| crystal | space group | method | result |
|---|---|---|---|
| orthorhombic Au₂CuPbTe₄ | #42 | r2SCAN+rVV10 | volume of the conventional unit cell 978.1 Å³; number of atoms in the cell 32; volume per atom 30.57 Å³ |
| orthorhombic Co₄NiSi₁₀ | #71 | GGA-PBE | volume of the conventional unit cell (30 atoms) 385.6 Å³ |
| tetragonal CoNiSi₄ | #141 | MACE-MPA-0 (machine-learned potential) | volume of the conventional unit cell (Z = 4) 315.3 Å³ |
| tetragonal CNTaZr | #123 | GGA-PBEsol | volume of the conventional unit cell (4 atoms) 45.44 Å³ |
| orthorhombic CKN | #59 | HSE | volume of the conventional unit cell 138.8 Å³; number of atoms in the cell 6; volume per atom 23.14 Å³ |
| orthorhombic Ag₃Au₄ | #71 | PET-OMAD-S (machine-learned potential) | volume of the conventional unit cell 235.2 Å³; number of atoms in the cell 14 |
| HfTiO4 | Pmc21 | r²SCAN | volume of the conventional unit cell 221.0 Å³; number of atoms in the cell 12 |
| hexagonal BRh₂Y | #180 | r²SCAN | volume of the conventional unit cell (12 atoms) 184.9 Å³ |